First-principles data

[PET-MAD-S 1.6 (machine-learned potential)] LaHS2 in P21/m: volume of the conventional unit cell = 178.8 Å³, number of atoms in the cell = 8, volume per atom = 22.35 Å³
[revPBE0] K2AcBiTe4 in P2/m: unit cell volume (Z = 1) = 324.0 Å³
[PBEsol] BaCuTiH6 in F-43m: volume of the conventional unit cell = 434.6 Å³, number of formula units Z = 4, volume per atom = 12.07 Å³
[r2SCAN] CdMg2Cu2 in I4/mmm: conventional cell volume = 182.4 Å³, number of atoms in the cell = 10, volume per atom = 18.24 Å³
[PET-OMat-S+D3(BJ) (machine-learned potential)] stannite Cu2ZnSnSe4: unit cell volume = 365.7 Å³, number of formula units Z = 2
[r2SCAN] Cs2PdSe2 in Immm: cell volume = 326.8 Å³, number of atoms in the cell = 10
[r2SCAN] Nb2Ni2GeSi in Pmc21: unit cell volume = 165.1 Å³, number of formula units Z = 2
[PBEsol] Ba2HfO4 in I4/mmm: volume of the conventional unit cell (14 atoms) = 230.8 Å³
[vdW-DF2] Na2InGaTe4 in I-42m: unit cell volume = 630.4 Å³, number of atoms in the cell = 16
[r2SCAN+rVV10] Mn3AlB4 in Pmmm (remark: doubtful): conventional cell volume (Z = 1) = 70.89 Å³
[r2SCAN] Mg5STe4 in I-4m2: unit-cell volume = 622.1 Å³, number of formula units Z = 2
[r2SCAN] Hg2SnGeSb3P in P1: unit-cell volume (8 atoms) = 245.1 Å³